First-principles data

We ran PET-OMat-S (machine-learned potential) on Ti2NbRu4Al in R-3m and found that its unit cell volume (hexagonal axes, 24 atoms) is 354.3 Å³ and its volume per atom is 14.76 Å³. We ran rVV10 on wurtzite beryllium oxide and found that its unit cell volume is 28.18 Å³ and its number of atoms in the cell is 4. When Cu2CdTiS4 in I-42m is calculated with r²SCAN, the cell volume is 321.2 Å³ and the number of atoms in the cell is 16. We ran r2SCAN+rVV10 on ordered Na0.5Li0.5VMoO6 in P1 and found that its unit cell volume (18 atoms) is 206.6 Å³. When beta-K2SO4-type barium orthosilicate is calculated with revPBE+D3, the unit cell volume (28 atoms) is 449.7 Å³ and the volume per atom is 16.06 Å³. We ran PBEsol on MgCd3Rh4Ge2 in Cm and found that its cell volume V (20 atoms) is 341.5 Å³. When MgTl2SiSe4 in I-42m is calculated with HSE06, the cell volume V (Z = 2) is 436.1 Å³. We ran r²SCAN on BaLaGaO4 in P2_12_12_1 and found that its unit cell volume (Z = 4) is 430.1 Å³. We ran r²SCAN on ordered Hf0.5Ti0.5GeO4 in Imm2 and found that its cell volume is 250.1 Å³, its number of atoms in the cell is 24 and its volume per atom is 10.42 Å³. When LaCuO3 in Im-3 is calculated with r²SCAN, the unit cell volume is 456.0 Å³ and the number of atoms in the cell is 40. When RuAl3 in P-3m1 is calculated with vdW-DF-cx, the conventional cell volume is 60.67 Å³ and the number of atoms in the cell is 4. When LiTi16Fe15 in Fm-3m is calculated with r²SCAN, the volume of the unit cell is 1631 Å³, the number of formula units Z is 4 and the volume per atom is 12.74 Å³. When CsRb3Te2 in P-4m2 is calculated with r²SCAN, the unit-cell volume is 325.3 Å³ and the number of formula units Z is 1. We ran PET-OMAD-S (machine-learned potential) on Pd4SO3 in I-42m and found that its unit cell volume (Z = 2) is 217.4 Å³. When Ag3AlB8 in P6/mmm is calculated with PET-OMAD-S (machine-learned potential), the unit-cell volume is 118.0 Å³ and the number of atoms in the cell is 12. When Ru5Ga4Ge in P4/mmm is calculated with r²SCAN, the cell volume (Z = 1) is 134.9 Å³. When Mg16Al12Ge in Cm is calculated with r²SCAN, the volume of the unit cell (58 atoms) is 1136 Å³. We ran r²SCAN on ZrTa3Ga2 in Fmm2 and found that its unit cell volume is 419.5 Å³ and its number of formula units Z is 4. We ran r²SCAN on Hf2CN in P-3m1 and found that its unit cell volume (4 atoms) is 48.05 Å³. We ran r²SCAN on K3Lu(BO3)2 in Pnnm and found that its unit cell volume is 342.7 Å³ and its number of atoms in the cell is 24. We ran r²SCAN on chalcopyrite ZnSiP2 in I-42d and found that its cell volume V (Z = 4) is 301.8 Å³ and its volume per atom is 18.86 Å³. We ran PBEsol on TiVO4 in I41md and found that its unit-cell volume (Z = 4) is 240.9 Å³ and its volume per atom is 10.04 Å³. We ran PET-OMat-S (machine-learned potential) on Au3SnSb in P2/m and found that its unit-cell volume is 240.6 Å³ and its number of formula units Z is 2. We ran SevenNet-l3i5 (machine-learned potential) on TiZnGe in P-6m2 and found that its unit cell volume is 47.95 Å³ and its number of atoms in the cell is 3.